Calculated properties

Formula  Symmetry  Functional  Result
MgZn8  I4/mmm  HSE12s  unit-cell volume 288.3 Å³; number of formula units Z 2
GaAlSc$_{2}$O$_{6}$  Cm  r²SCAN  unit cell volume (20 atoms) 220.5 Å³
TbPd5Sn  P4/mmm  r²SCAN  conventional cell volume (Z = 1) 125.7 Å³
Cd$_{3}$PBr$_{2}$Cl  Pm  PET-OMAD-S (machine-learned potential)  conventional cell volume 224.8 Å³; number of formula units Z 1; volume per atom 32.12 Å³
ZrNi2Cu3  Cmmm  PBEsol  volume of the unit cell 155.2 Å³; number of formula units Z 2
SnAl$_{4}$GeTe$_{2}$  I$\bar{4}$  MACE-MPA-0 (machine-learned potential)  unit cell volume 463.1 Å³; number of formula units Z 2
AlY$_{3}$Si$_{6}$N$_{8}$O$_{6}$  Cm  PBEsol  conventional cell volume 545.0 Å³; number of atoms in the cell 48; volume per atom 11.35 Å³
PtReHfSe$_{6}$  P3m1  r²SCAN+rVV10  conventional cell volume (Z = 1) 206.8 Å³